Computed values

Within rev-vdW-DF2, CuBrCl (space group Imm2) (remark: another spin order may be lower) is found to have a magnetic moment of 0.58 μB/formula unit.
TlCuUTe4 (space group P21/m) was studied in r²SCAN+rVV10, where its magnetic moment equals 0.00 μB/formula unit.
Within PBE+U, NaLiMn$_{2}$F$_{7}$ (space group Imm2, no. 44) (remark: another spin order may be lower) is found to have a total spin moment of 9.00 μB/formula unit.
Within r²SCAN, Ca$_{3}$Au$_{7}$Sn$_{2}$Ge$_{2}$ (space group Imm2, no. 44) is found to have a magnetic moment of 0.00 μB per formula unit.
Within GGA-PBEsol, TmMn$_{2}$Ge$_{2}$ (space group I4/mmm, no. 139) (remark: other calculations of this phase find no net moment) is found to have a magnetic moment of 5.38 μB/formula unit.
Within r²SCAN+rVV10, Ta$_{2}$NSe$_{2}$ (space group P$\bar{3}$m1, no. 164) is found to have a net moment per formula unit of 0.00 μB.
Within PBE+U, Gd$_{2}$GaSbO$_{7}$ (space group Imma, no. 74) (remark: other calculations of this phase find no net moment) is found to have a magnetic moment per formula unit of 14.00 μB.
Within r²SCAN, LuTi$_{30}$C$_{31}$ (space group R$\bar{3}$, no. 148) is found to have a magnetic moment of 0.00 μB per formula unit.
Tl$_{2}$Ti(BO$_{3}$)$_{2}$ (space group R$\bar{3}$, no. 148) was studied in r²SCAN+rVV10, where its magnetic moment equals 0.00 μB per formula unit.
Within r²SCAN, B2 YIn (space group Pm$\bar{3}$m, no. 221) is found to have a magnetic moment of 0.00 μB per formula unit.
Within r²SCAN+rVV10, Na$_{2}$MnGe$_{2}$Se$_{6}$ (space group I4/mcm, no. 140) is found to have a total magnetic moment of 0.00 μB per formula unit.
CrCuAs (space group P$\bar{6}$2m, no. 189) was studied in GGA-PBE (remark: not the ground state), where its magnetic moment equals 3.89 μB per formula unit.
Within r²SCAN, KNb(CN)3 (space group P-6m2) is found to have a total magnetic moment per formula unit of 0.00 μB.
Within RPBE, Mn$_{2}$Co$_{3}$Ni$_{3}$ (space group P$\bar{4}$m2, no. 115) (remark: another spin order may be lower) is found to have a total magnetic moment of 11.22 μB per formula unit.
Within PBE+U, NaCr4O8 (space group P1) (remark: another spin order may be lower) is found to have a magnetic moment of 9.00 μB/formula unit.
Fe$_{3}$Ge (space group Fm$\bar{3}$m, no. 225) was studied in GGA-PBEsol, where its magnetic moment equals 5.12 μB/formula unit.
α-As$_{2}$Se$_{3}$ was studied in r²SCAN, where its net moment equals 0.00 μB/formula unit.
Within r²SCAN, Ti2Ga2C (space group R-3m) is found to have a magnetic moment per formula unit of 0.00 μB.
Within r²SCAN+U+rVV10, AlMoBr$_{7}$ (space group Pc, no. 7) is found to have a net magnetic moment of 2.00 μB/formula unit.
Within PBE+U, CdMn$_{2}$P$_{2}$O$_{10}$ (space group Fddd, no. 70) (remark: another spin order may be lower) is found to have a total spin moment per formula unit of 6.0 μB.
Cs3IrF6 (space group P-1) was studied in r²SCAN, where its total spin moment equals 0.00 μB/formula unit.
Within r²SCAN, Cs$_{2}$Mn$_{2}$PN (space group P4mm, no. 99) is found to have a magnetic moment per formula unit of 0.00 μB.
CuCoF$_{6}$ (space group P2/c, no. 13) was studied in r²SCAN+U, where its magnetic moment equals 0.00 μB per formula unit.
Within r²SCAN+rVV10, TlAlTe$_{2}$ (space group I4/mcm, no. 140) is found to have a net moment of 0.00 μB/formula unit.